First-principles data

Crystal	Symmetry	Theory	Superconducting gap variation across the Fermi surface (r2SCAN, SOC-corrected where applicable) [%]	Clean-limit λ_L (r2SCAN, SOC-corrected where applicable) [nm]	ξ_clean (r²SCAN, incl. spin-orbit coupling correction, if any) [nm]	λ⟨ω²⟩ (r2SCAN, with any SOC correction) [meV²]	Logarithmic average phonon frequency ω_log in r2SCAN, including any spin-orbit correction [meV]
Ga2Pd2Sr	#129	r2SCAN	58	50	386	77	7.3